First-principles data

[r²SCAN] BiWVO6 (space group #12) (remark: another spin order may be lower): total spin moment = 2.00 μB/formula unit